Simulation summary

crystal	space group	case	theory	remark	result	measured
(BaxCa1−x)2CuO3 (x = 0.1)	Immm, orthorhombic	randomly mixed alloy	r2SCAN meta-GGA	-	mean nearest neighbour distances (Ba–O) 2.62 Å; mean nearest neighbour distances (Ca–O) 2.47 Å	-
In2Ga2AlAs5	I-4m2, tetragonal	-	PET-OMat-S (machine-learned potential)	-	lowest optical phonon at the zone centre (negative if imaginary) 45.95 cm⁻¹; mean lattice thermal conductivity at 300 K 14.92 W/(m K); lattice thermal conductivity across the c axis at 300 K 17.32 W/(m K); mean lattice thermal conductivity at 300 K with a single isotope of each element 14.98 W/(m K)	-
CsBaBr3	I4/mcm, tetragonal	-	DFT (PBEsol)	-	lowest optical phonon at the zone centre (negative if imaginary) -27.44 cm⁻¹; mean electronic relative permittivity 2.884; long-wavelength refractive index (mean over directions) 1.698; birefringence (extraordinary less ordinary index) 0.026	-
(SF3)(BF4)	I-42m	(101) surface	r2SCAN+rVV10	-	surface energy 0.06 J/m²	-
Zr2NbIn	P4/mmm	-	r2SCAN meta-GGA	-	bulk modulus 109 GPa	-
TlCd3(CO3)4	R32	-	r2SCAN meta-GGA	-	energy above hull 47 meV/atom; cohesive energy 4.88 eV/atom; density 5.26 g/cm³; formation energy with spin-orbit coupling -1.379 eV/atom	-
ScMg3B8	P6/mmm, hexagonal	-	DFT (PBEsol)	-	resistivity at 300 K of a square wire 8 nm wide 23.6 μΩ cm	-
LaRh2P2	P4/nmm, tetragonal	-	r2SCAN meta-GGA	-	rms displacement at 298 K (La, c) 0.066 Å; rms displacement at 298 K (La, perpendicular to c) 0.068 Å; rms displacement at 298 K (Rh, c) 0.068 Å; rms displacement at 298 K (Rh, perpendicular to c) 0.072 Å; rms displacement at 298 K (P, c) 0.071 Å; rms displacement at 298 K (P, perpendicular to c) 0.072 Å	-
NaTl2InBr4	P2/m, monoclinic	-	r2SCAN meta-GGA	without LO-TO splitting	top optical phonon 118 cm⁻¹	-
Ca5Mg4In4	I4/m, tetragonal	-	r2SCAN meta-GGA	-	states at the Fermi level per eV per atom of its element (Ca 3d) 0.46; states at the Fermi level per eV per atom of its element (In 5s) 0.016; states at the Fermi level per eV per atom of its element (In 5p) 1.01	-
In3BP4	P-4m2, tetragonal	-	DFT (PBEsol)	doubtful: the gap is so narrow that the bands may be inverted	hole mass (harmonic mean over directions) 0.143 m_e	-
orthorhombic Sb2S3	-	(100)-plane biaxial strain: +1.5%	HSE06+D3(BJ)	-	theoretical smallest direct gap 1.964 eV	unstrained Sb2S3 (Pnma): smallest direct gap = 1.72 eV (single crystal, optical absorption)